Calculated properties

r²SCAN+rVV10 gives Mg(H2PO4)2·2H2O (space group P2_1/c) a Mg RMS displacement per axis at 298 K of 0.090 Å, a H RMS displacement per axis at 298 K of 0.160 Å, a P RMS displacement per axis at 298 K of 0.089 Å and an O RMS displacement per axis at 298 K of 0.120 Å.